First-principles data

Compound & Symmetry & Method & Result \\
\hline
HoB$_6$ & Pm$\bar{3}$m & r2SCAN & volume of the conventional unit cell (7 atoms) 67.76 Å³ \\
Ga$_2$Al$_{10}$C$_3$ & C2 & PBE & volume of the conventional unit cell (30 atoms) 588.1 Å³ \\
VTa$_3$S$_{10}$ & P4mm & PBE & volume of the conventional unit cell 468.4 Å³; number of atoms in the cell 14 \\
Ga$_2$In$_5$N$_7$ & I$\bar{4}$m2 & r2SCAN & volume of the conventional unit cell (Z = 2) 400.3 Å³ \\
WInO4 & P-3m1 & HSE06 & volume of the conventional unit cell (Z = 2) 227.8 Å³ \\
CdSnAsSb & Cm & PBEsol & volume of the conventional unit cell 247.4 Å³; number of formula units Z 2 \\
W3MoO12 & P4/mmm & PET-OMat-S (machine-learned potential) & volume of the conventional unit cell (16 atoms) 227.8 Å³ \\
BaCu2InSn & I-4m2 & r2SCAN & volume of the conventional unit cell 236.0 Å³; number of formula units Z 2 \\